First-principles data

r2SCAN+U+rVV10 gives NaMnF4 (C2/c) a volume of the conventional unit cell (Z = 4) of 286.3 Å³ and a volume per atom of 11.93 Å³. r2SCAN+rVV10 predicts that As1 Li1 O6 Te1 (No. 102) has a unit-cell volume (Z = 2) of 174.6 Å³.